First-principles data

[PET-OMat-S (machine-learned potential)] rhombohedral TiPtSi4 in R-3m, #166: unit cell volume (hexagonal axes) = 291.6 Å³, number of formula units Z = 3, volume per atom = 16.20 Å³